Calculated properties

| compound | symmetry | theory | result |
|---|---|---|---|
| cubic CuNb | Pm-3m, No. 221 | r2SCAN meta-GGA | volume of the unit cell (Z = 1) 30.35 Å³ |
| HgS | P3m1 | Stillinger-Weber (force field) | unit cell volume 402.0 Å³; number of atoms in the cell 16 |